Computed values

r²SCAN+rVV10 predicts that triclinic C<sub>7</sub>H<sub>10</sub>CuN<sub>2</sub>O<sub>6</sub> in No. 2 has a V<sub>zz</sub>(Cu) of -11.5 ×10²¹ V/m², a (V<sub>xx</sub> − V<sub>yy</sub>)/V<sub>zz</sub> at the Cu site of 0.10, an absolute value of eQV_zz/h at the copper nucleus of 61.0 MHz and a highest pure quadrupole resonance frequency of copper of 30.6 MHz.